According to HSE06, a (010)-oriented Fr2Tl3I5 surface (space group C2/m) (d_slab = 7.6 Å) has a theoretical energy band gap of 3.3 eV.
At the HSE06 level, C26H30N4O9 (space group C2) shows a theoretical energy band gap of 3.7 eV.